PBEsol gives TiCrMnC(112) in P4/nmm a work function φ of 4.09 eV.
r2SCAN+D4 predicts that CaZnAl(100) in Imm2 (4.5 Å film) has a work function φ of 3.42 eV.
r2SCAN gives In2SnTe(001) in Pmma a work function φ of 3.74 eV.
r2SCAN predicts that SrAuSn2(100) in Cmcm (top layer SrAuSn2, then SrAuSn2) has a work function φ of 3.47 eV.